Calculated properties

Calculations on Ba3MgSe4 (space group Pm-3m) with BLYP (remark: doubtful: it includes the strain energy of another functional's geometry) yield an energy of mixing ΔE_mix (reference states: MgSe and BaSe, both in space group Fm-3m) of 169.2 meV per atom.